Compound  Space group  Case  Functional  Remark  Result  experimental value
LiLa2VO6  #148  -  r²SCAN  -  density 6.21 g/cm³; energy above competing phases 57 meV/atom; cohesive energy 6.31 eV/atom  -
O3-type NaCrO2  -  -  GGA-PBE  -  volume 10 Å³/atom  -
graphite (C)  P63/mmc  at 8 GPa  rev-vdW-DF2  -  lattice constant a 2.450 Å; lattice constant c 5.931 Å; density 2.587 g/cm³; mean distance to the nearest neighbour 1.415 Å; shortest distance from C to its first shell of neighbours 1.415 Å; longest distance from C to its first shell of neighbours 1.415 Å  C (graphite α, hexagonal, P63/mmc) at ambient pressure: a = 2.461, c = 6.707 Å (293 K); C (hexagonal, P63/mmc) at ambient pressure: density = 2.25 g/cm³ (293 K)
MgZn2O3  #119  -  GGA-PBEsol  without LO-TO splitting  top optical phonon 579 cm-1  -
ScCoSi  #189  -  r²SCAN  -  largest atomic moment 1.01 μB; magnetisation 0.00 T; size of the spin polarisation at Fermi level 0.0 %; lead of parallel spins over the best other order -9 meV per magnetic atom  -
Ca4MnO5  #87  double counting: following, kelvin: 600  PBEsol+DMFT at 600 K, paramagnetic  -  gap of the paramagnet by DMFT 4.4 eV; paramagnet's largest lasting local moment along one axis by DMFT 4.9 μB; largest instantaneous local moment along one axis by DMFT 4.88 μB  -
LaRu  #221  -  r2SCAN+rVV10  -  calculated band gap 0.0 eV  -
Na2RhO3  #12  u: 8.0, double counting: following, kelvin: 600  PBEsol+DMFT at 600 K with U = 8 eV  -  magnetic ions' share of the states at the poorer edge of the gap by DMFT, taken as 0 if there is no gap or a wide band sets it 0.0 %  -
KNa2BN2  #139  -  a fit to the RPA's screening (on r2SCAN's bands)  -  inverse range of the screening 1.27 Å⁻¹  -
L12 NbIr3  -  -  GGA-PBE  -  shear modulus 207.1 GPa; Young's modulus 510 GPa  -
Rb2NaIrO5  Fmm2  -  r²SCAN  -  density 4.86 g/cm³; cohesive energy 3.93 eV/atom  -
AlO(OH)  Pmn21  -  GGA-PBEsol  -  density 3.56 g/cm³  density = 3.533 g/cm³ (δ)